Calculated properties

cubic PbSe(110) covered by cubic NiAl(110)
functional: r2SCAN+rVV10
shortest distance across: 2.43 Å

cubic TbN(100) covered by hexagonal C(0001)
functional: r2SCAN+rVV10
shortest distance across: 3.31 Å
interface dipole: 0.80 eV

Cmcm NbB(001) on P-3m1 Pd3P2S8(0001)
functional: r2SCAN+rVV10
shortest distance across: 1.79 Å
interface dipole: -1.84 eV

orthorhombic Nd2S3(100) covered by tetragonal MnIr(112)
functional: r2SCAN+rVV10
shortest distance across: 2.36 Å
interface dipole: -0.591 eV

Im-3m Cr(100) on P42/mnm SnO2(110)
functional: r2SCAN+rVV10
shortest distance across: 1.84 Å
interface dipole: -2.18 eV

rhombohedral ZnTiO3(0001) covered by hexagonal Hf(0001)
functional: r2SCAN+rVV10
shortest distance across: 2.12 Å
interface dipole: 1.21 eV

rhombohedral InGaZnO4(11-20) covered by TiSi2(001) (Cmcm)
functional: r2SCAN+rVV10
shortest distance across: 1.71 Å
interface dipole: 0.56 eV

hexagonal MgTe(11-20) covered by hexagonal Ti5Si3(10-10)
functional: r2SCAN+rVV10
shortest distance across: 2.61 Å
interface dipole: -0.59 eV

cubic MgO(100) covered by hexagonal Ti3AlC2(0001)
functional: r2SCAN+rVV10
shortest distance across: 2.10 Å
interface dipole: 3.04 eV

orthorhombic AlGaN2(100) [wurtzite (11-20)] covered by cubic Cu3NbSe4(110)
functional: r2SCAN+rVV10
shortest distance across: 1.93 Å

orthorhombic FeSi2(110) covered by hexagonal La(0001)
functional: r2SCAN+rVV10
shortest distance across: 2.92 Å
interface dipole: -1.55 eV

Fd-3m LaRu2(111) on P42/mnm TiO2(101)
functional: r2SCAN+rVV10
shortest distance across: 2.10 Å
interface dipole: -1.78 eV

cubic BeTe(110) covered by monoclinic MoTe2(001)
functional: r2SCAN+rVV10
shortest distance across: 3.71 Å
interface dipole: 0.0812 eV

cubic CdSe(110) covered by orthorhombic CaAg(111)
functional: r2SCAN+rVV10
shortest distance across: 2.71 Å
interface dipole: -1.29 eV

tetragonal HgCdTe2(112) [zincblende (110)] covered by cubic LaMg3(110)
functional: r2SCAN+rVV10
shortest distance across: 2.80 Å
interface dipole: -0.61 eV

tetragonal AlInP2(112) [zincblende (110)] covered by cubic ThTe(110)
functional: r2SCAN+rVV10
shortest distance across: 2.79 Å
interface dipole: -1.18 eV